Calculated properties

Formula & Space group & Method & Result \\
\hline
cinnabar (HgS) & P3221 & r2SCAN+D3(BJ) & unit-cell volume 144.9 Å³; number of formula units Z 3 \\
Hg26O25(O3) & C2 & HSE06 & unit-cell volume 1993 Å³; number of atoms in the cell 108 \\
hexagonal Na$_6$MnO$_4$ & P6$_3$mc & PBE+U & unit-cell volume 312.0 Å³; number of atoms in the cell 22; volume per atom 14.18 Å³ \\
orthorhombic CaPdAs & Pnma & r2SCAN & unit-cell volume 236.3 Å³; number of atoms in the cell 12; volume per atom 19.69 Å³ \\
orthorhombic molybdenum nickel boride & - & r2SCAN & unit-cell volume (10 atoms) 102.1 Å³ \\
monoclinic GdSiO & C2/m & PBEsol & unit-cell volume 208.2 Å³; number of atoms in the cell 12 \\
hexagonal Y$_2$PdSi$_3$ & P6/mmm & r2SCAN & unit-cell volume 233.5 Å³; number of atoms in the cell 12; volume per atom 19.46 Å³ \\
hexagonal SrPd$_3$In$_2$ & P6/mmm & r2SCAN+rVV10 & unit-cell volume 124.9 Å³; number of formula units Z 1 \\
S$_{3}$SeVW & P3m1, No. 156 & PBE+D3(BJ) & unit-cell volume (6 atoms) 105.0 Å³; volume per atom 17.50 Å³ \\
MgMoSi2 & P4/mmm & r2SCAN+rVV10 & unit-cell volume (Z = 3) 185.3 Å³ \\
monoclinic tantala & Cm & LDA & unit-cell volume 525.2 Å³; number of atoms in the cell 42 \\
orthorhombic aluminium niobate & Cmmm & r2SCAN & unit-cell volume 123.6 Å³; number of atoms in the cell 12 \\
tetragonal zirconium dioxide & P4$_2$/nmc & RPBE & unit-cell volume 70.62 Å³; number of formula units Z 2 \\
hexagonal LaAuGa & P6$_3$/mmc & PET-OMat-S (machine-learned potential) & unit-cell volume 143.7 Å³; number of formula units Z 2; volume per atom 23.94 Å³ \\
monoclinic InAlO$_3$ & C2/m & PBE & unit-cell volume 225.4 Å³; number of formula units Z 4 \\
monoclinic MgCu$_5$ & C2/m & r2SCAN+rVV10 & unit-cell volume (12 atoms) 147.0 Å³; volume per atom 12.25 Å³ \\
tetragonal CaGe$_3$ & I4/mmm & r2SCAN & unit-cell volume 665.0 Å³; number of atoms in the cell 32 \\
trigonal bismuth iodide & P-31m & r2SCAN+rVV10 & unit-cell volume (Z = 2) 345.5 Å³ \\
AgZn2F5 & Cmcm & r2SCAN+rVV10 & unit-cell volume (Z = 4) 402.9 Å³ \\
orthorhombic ScMnAl & Imma & PBEsol & unit-cell volume 189.0 Å³; number of formula units Z 4; volume per atom 15.75 Å³ \\
trigonal Li$_3$ScF$_6$ & P-3c1 & r2SCAN & unit-cell volume 619.2 Å³; number of formula units Z 6 \\
tetragonal Cs$_2$Rb$_2$OAt$_2$ & I4/mmm & r2SCAN & unit-cell volume (Z = 2) 634.9 Å³ \\
tetragonal MgPd$_2$Ag & P4/mmm & MACE-MPA-0 (machine-learned potential) & unit-cell volume (Z = 1) 65.36 Å³; volume per atom 16.34 Å³ \\
monoclinic iron sulfarsenide & P2$_1$/c & r2SCAN & unit-cell volume (Z = 4) 170.6 Å³ \\